According to r2SCAN, orthorhombic HoCuS2 [Pnma] (calculated at 300 K) has a cutoff frequency for 50% of the phonon heat transport of 37 1/cm and a cutoff frequency for 90% of the phonon heat transport of 84 1/cm.